Simulation summary

Pd<sub>4</sub>InBi<sub>7</sub> [P-43m, no. 215]
functional: r2SCAN meta-GGA
remark: with spin-orbit coupling
energy above competing phases: 58 meV/atom

W12Po2Se11S11 [P3]
functional: HSE06 hybrid DFT
computed band gap: 1.00 eV